DFT results

hcp Rh; rSCAN; unit cell volume (2 atoms): 27.83 Å³; volume per atom: 13.92 Å³
rhombohedral ZnGeN2 (space group R-3m); PET-OMAD-S (machine-learned potential); unit cell volume (hexagonal axes): 156.1 Å³; number of atoms in the cell: 12
monoclinic VRh2CrO6 (space group Pc); r2SCAN+U; unit cell volume (Z = 2): 205.0 Å³
tetragonal Co2SmB2 (space group I4/mmm); r2SCAN+rVV10; unit cell volume (10 atoms): 121.3 Å³
orthorhombic CoNiGeO4 (space group Imma); r2SCAN+U; unit cell volume: 284.5 Å³; number of atoms in the cell: 28
cubic AlTi3Cu4 (space group Im-3m); PBEsol; unit cell volume: 220.0 Å³; number of atoms in the cell: 16; volume per atom: 13.75 Å³
monoclinic ZrHf3N (space group Pm); r²SCAN; unit cell volume (Z = 1): 93.65 Å³; volume per atom: 18.73 Å³
tetragonal CaSrO2 (space group P4/mmm); r²SCAN; unit cell volume: 62.35 Å³; number of atoms in the cell: 4
cubic GeP2 (space group Pa-3); vdW-DF3-opt2; unit cell volume (Z = 4): 213.6 Å³
wurtzite GaAs; LDA; unit cell volume: 89.25 Å³; number of formula units Z: 2; volume per atom: 22.31 Å³
monoclinic CuGd2CsTe4 (space group C2/m); r²SCAN; unit cell volume: 3381 Å³; number of atoms in the cell: 96
Hf3Cr2Al3 (space group P63/mcm); PBEsol; unit cell volume (16 atoms): 261.6 Å³; volume per atom: 16.35 Å³